DFT results

Cu3TaPo2Se2 (space group Cmm2) by r²SCAN shifted to the HSE06 gap + SOC => static refractive index n(0) 2.99, high-frequency dielectric constant 8.96, RI at 589 nm 3.72, long-wavelength Δn 0.201, birefringence Δn at 589 nm 0.451, direct optical absorption onset E_onset at 1 μm⁻¹ 1.93 eV
SrLiCsCl4 (space group P2_1/m) by r²SCAN+rVV10 shifted to the HSE06 gap => static refractive index n(0) 1.65, high-frequency dielectric constant 2.73, RI at 589 nm 1.67, long-wavelength Δn 0.020, birefringence Δn at 589 nm 0.021, Abbe coefficient 49
Ag2Bi2Al2S3Cl8 (space group P-62c) by r²SCAN+rVV10 shifted to the HSE06 gap => static refractive index n(0) 2.10, high-frequency dielectric constant 4.41, RI at 589 nm 2.21, long-wavelength Δn 0.081, birefringence Δn at 589 nm 0.129, Abbe coefficient 12
SrRb2I3Br (space group Immm) by r²SCAN+rVV10 shifted to the HSE06 gap => static refractive index n(0) 1.71, high-frequency dielectric constant 2.94, RI at 589 nm 1.75, long-wavelength Δn 0.025, birefringence Δn at 589 nm 0.029, Abbe coefficient 26
GaPbRbF6 (space group P312) by r²SCAN shifted to the HSE06 gap + SOC => static refractive index n(0) 1.51, high-frequency dielectric constant 2.27, RI at 589 nm 1.53, long-wavelength Δn 0.039, birefringence Δn at 589 nm 0.040, Abbe coefficient 41